Simulation summary

DFT (r2SCAN) run on rhombohedral Mo2 N1 (space group R-3m) finished: shear modulus = 96.1 GPa, Young's modulus = 262 GPa, Poisson's ratio ν = 0.37, D_calc = 9.53 g/cm^3, K = 326 GPa, Ranganathan–Ostoja-Starzewski anisotropy index = 1.3; vs observed: Mo2 N1 (cubic, Fm-3m): density 9.46 g/cm³ (298 K); Mo2 N1 (fcc, Fm-3m): Young's modulus 401 GPa (film, nanoindentation); Mo2 N1 (phase not stated): bulk modulus 301 GPa
r²SCAN+rVV10 run on triclinic C18H12O14Y2 (space group P-1) finished: shear modulus = 13.3 GPa, Young's modulus = 35.2 GPa, Poisson's ratio ν = 0.33, D_calc = 2.14 g/cm^3, K = 25.0 GPa, Ranganathan–Ostoja-Starzewski anisotropy index = 4.7